TiCu₄Ag in No. 216
functional: r2SCAN with the coupling to phonons
linear specific heat coefficient at the r2SCAN level: 21.07 mJ/(mol K²)

PrRe₂Si₂ in No. 74
functional: r2SCAN with the coupling to phonons
linear specific heat coefficient at the r2SCAN level: 4.33 mJ/(mol K²)